| Formula | Symmetry | Case | Method | Remark | Result |
|---|---|---|---|---|---|
| h-BN | P6_3/mmc | C dopant on a B site | PBE0 | - | trap level Et − Ev (+1/0) 4.00 eV; trap level Et − Ev (0/−1) 5.77 eV |
| Bi25GaO39 | P1 | Ni dopant on a Ga site | r2SCAN with HSE06 band edges | - | trap level Et − Ev (0/−1) 1.92 eV; trap depth Ec − Et (0/−1) 1.50 eV; trap level Et − Ev (−1/−3) 3.19 eV |
| LiMg4Os2H13 | P6_3/mmc | H self-interstitial | DFT-HSE06 | - | trap level Et − Ev (+1/−1) 2.83 eV; trap depth Ec − Et (+1/−1) 1.76 eV |
| Sr3Ga2P4 | C2/c | Ga on the P site, Wyckoff site 8f, x = 0.12, y = 0.32, z = 0.02 | DFT-HSE06 | - | trap level Et − Ev (−1/−2) 1.45 eV; trap depth Ec − Et (−1/−2) 0.33 eV |
| SrLaAgSe2S | Cmcm | F on Se's site | DD-RSH-CAM | further charges may be stable | trap level Et − Ev (+1/−1) 2.41 eV; trap depth Ec − Et (+1/−1) 0.15 eV |
| Ga3O3(PO4) | R3m | Ga self-interstitial | DFT-HSE06 | - | trap level Et − Ev (+3/+1) 3.87 eV; trap depth Ec − Et (+3/+1) 1.57 eV |
| BaGe2P2 | P4_2mc | O dopant on a P site | r2SCAN with HSE06 band edges | - | trap level Et − Ev (+1/−1) 0.90 eV; trap depth Ec − Et (+1/−1) 0.36 eV |
| Ag2In2Te3S | C2 | Ag vacancy | r2SCAN+rVV10 with HSE06 band edges | - | trap level Et − Ev (0/−1) 0.04 eV; trap depth Ec − Et (0/−1) 1.02 eV |
| CdP2 | Pna21 | Si on P's site, site 4a at 0.12 0.44 0.35 | r2SCAN with HSE06 band edges | - | trap level Et − Ev (+1/0) 0.07 eV; trap depth Ec − Et (+1/0) 2.05 eV; trap level Et − Ev (0/−1) 0.67 eV; trap depth Ec − Et (0/−1) 1.44 eV |
| ScInO3 | R-3 | Sc vacancy | r2SCAN with HSE06 band edges | further charges may be stable | trap level Et − Ev (+3/+2) 0.64 eV; trap depth Ec − Et (+3/+2) 4.23 eV; trap level Et − Ev (+2/+1) 1.19 eV; trap depth Ec − Et (+2/+1) 3.68 eV; trap level Et − Ev (−2/−3) 1.98 eV; trap depth Ec − Et (−2/−3) 2.90 eV |
| Zr2SeS3 | C2/m | S vacancy, site 4i at 0.37 0 0.05 | DFT-HSE06 | further charges may be stable | trap level Et − Ev (+2/+1) 1.29 eV; trap depth Ec − Et (+2/+1) 0.05 eV; trap level Et − Ev (+1/0) 1.33 eV; trap depth Ec − Et (+1/0) 0.01 eV |
| ZrF4 | P2_1/c | S dopant on a F site, crystallographic site 4e, x/a = 0.14, y/b = 0.66, z/c = 0.52 | r2SCAN with HSE06 band edges | further charges may be stable | trap level Et − Ev (0/−1) 5.12 eV; trap depth Ec − Et (0/−1) 2.72 eV |
| CuAlSeS | I2_12_12_1 | Yb dopant on a Cu site | r2SCAN with HSE06 band edges | further charges may be stable | trap level Et − Ev (+1/−1) 2.32 eV; trap depth Ec − Et (+1/−1) 0.30 eV |
| amorphous N18.18O45.45Si36.36 | - | Ta dopant on a Si site, avg. over sites | DFT-r2SCAN | the same calculation in HSE06 failed its lab check in oxides; a learned potential made the glass | trap level Et − Ev (+1/0) 2.43 eV; trap level Et − Ev (0/−1) 3.15 eV |
| Ba2Zr7O16 | R-3 | N dopant on an O site, Wyckoff site 18f, x = 0.01, y = 0.29, z = 0.14 | DFT-HSE06 | - | trap level Et − Ev (+3/+2) 0.95 eV; trap depth Ec − Et (+3/+2) 4.47 eV; trap level Et − Ev (+2/+1) 1.97 eV; trap depth Ec − Et (+2/+1) 3.45 eV; trap level Et − Ev (+1/−1) 2.06 eV; trap depth Ec − Et (+1/−1) 3.36 eV |
| bixbyite In2O3 | Ia-3 | defect pair of a N dopant on an O site and a Mg dopant on an In site | DFT-HSE06 | at or just beyond a band edge in HSE06 | trap level Et − Ev (−1/−2) 2.63 eV; trap depth Ec − Et (−1/−2) -0.03 eV |
| K8At5Br3 | R-3m | Br self-interstitial | DFT-HSE06 | - | trap level Et − Ev (+1/0) 1.58 eV; trap depth Ec − Et (+1/0) 2.44 eV; trap level Et − Ev (0/−1) 2.00 eV; trap depth Ec − Et (0/−1) 2.02 eV |
| tetragonal perovskite SrSnO3 | - | Sb dopant on a Sn site | DFT-HSE06 | - | trap level Et − Ev (+1/0) 3.47 eV; trap depth Ec − Et (+1/0) 0.01 eV |
| PbB4O7 | Pmn21 | Ge on B's site, site 4b at 0.12 0.67 0.49 | DFT-HSE06 | - | trap level Et − Ev (+1/−1) 4.04 eV; trap depth Ec − Et (+1/−1) 1.59 eV; trap level Et − Ev (−1/−3) 5.51 eV; trap depth Ec − Et (−1/−3) 0.12 eV |
| ordered Hf0.25Zr0.75O2 | I-42m | Zr self-interstitial | r2SCAN with HSE06 band edges | further charges may be stable | trap level Et − Ev (+4/+2) 3.63 eV; trap depth Ec − Et (+4/+2) 2.20 eV; trap level Et − Ev (+2/+1) 4.07 eV; trap depth Ec − Et (+2/+1) 1.76 eV; trap level Et − Ev (+1/0) 4.24 eV; trap depth Ec − Et (+1/0) 1.58 eV |
| La2SiO4Se | Pbcm | Si vacancy | r2SCAN with HSE06 band edges | further charges may be stable | trap level Et − Ev (−3/−4) 0.96 eV; trap depth Ec − Et (−3/−4) 2.79 eV |
| zincite (ZnO) | - | defect pair of a S dopant on an O site and a Mg dopant on a Zn site | DFT-r2SCAN | - | trap level Et − Ev (+2/0) -0.88 eV |
| NaY(PO4)F | C2/m | F vacancy | DD-RSH-CAM | further charges may be stable | trap level Et − Ev (+1/0) 7.57 eV; trap depth Ec − Et (+1/0) 2.41 eV; trap level Et − Ev (0/−1) 8.33 eV; trap depth Ec − Et (0/−1) 1.64 eV |
| InGa7O12 | P-1 | Ga vacancy, site 2i at 0.16 0.67 0.05 | r2SCAN with HSE06 band edges | - | trap level Et − Ev (−2/−3) 2.36 eV; trap depth Ec − Et (−2/−3) 1.58 eV |
| CaAlO(BO3) | Ccc2 | Li dopant on a Ca site | DD-RSH-CAM | further charges may be stable | trap level Et − Ev (0/−1) 3.43 eV; trap depth Ec − Et (0/−1) 5.80 eV |
| MgCN2 | P6_3/mmc | Mg self-interstitial | r2SCAN with HSE06 band edges | - | trap level Et − Ev (+2/+1) 2.06 eV; trap depth Ec − Et (+2/+1) 2.91 eV |
| amorphous O60Sn20Zn20 | - | O self-interstitial, avg. over sites | DFT-r2SCAN | the same calculation in HSE06 failed its lab check; a learned potential made the glass | trap level Et − Ev (+1/0) 0.20 eV; trap level Et − Ev (0/−1) 1.13 eV; trap level Et − Ev (−1/−2) 0.70 eV; trap level Et − Ev (0/−2) 0.91 eV |
| theta-Al2O3 | C2/m | defect pair of the H interstitial and an Al vacancy | DFT-r2SCAN | - | trap level Et − Ev (0/−1) 0.35 eV; trap level Et − Ev (−1/−2) 1.20 eV |
| Rb3PdH5 | P4/mbm | Pd self-interstitial | DFT-HSE06 | - | trap level Et − Ev (+2/+1) 0.67 eV; trap depth Ec − Et (+2/+1) 3.13 eV; trap level Et − Ev (+1/0) 0.97 eV; trap depth Ec − Et (+1/0) 2.83 eV |
| wurtzite GaN | P63mc | Ca on Ga's site next to Zn on Ga's site | DFT-HSE06 | - | trap level Et − Ev (−1/−2) 1.37 eV; trap depth Ec − Et (−1/−2) 1.83 eV |
| Bi14O16(SeO4)5 | C2 | Zr on Bi's site, site 4c at 0.03 0.0 0.32 | r2SCAN with HSE06 band edges | - | trap level Et − Ev (+1/−1) 2.05 eV; trap depth Ec − Et (+1/−1) 1.81 eV |
| ordered Ga0.5Al0.5N | I-42d | Ga vacancy | DFT-HSE06 | - | trap level Et − Ev (−2/−3) 2.87 eV; trap depth Ec − Et (−2/−3) 1.36 eV |